Computed values

Q: What does r2SCAN give for PbSeO4 (P2_1/c)?
A: The Vzz(Pb) is 3.83 ×10²¹ V/m², the ηQ(Pb) is 0.25, the Vzz(Se) is 1.90 ×10²¹ V/m² and the ηQ(Se) is 0.78.